Simulation summary

crystal  symmetry  system  functional  result
Ca1 O12 Pd2 Sr7  #155  -  r2SCAN  average Sr Bader charge 1.58 e; average Ca Bader charge 1.52 e; average Pd Bader charge 1.33 e; average O Bader charge -1.27 e
Cu2ZnSiSe2S2  C2  (001) surface, ending in half a plane of Zn over Se, from the bulk band edges  r2SCAN  E_vac − E_CBM 3.91 eV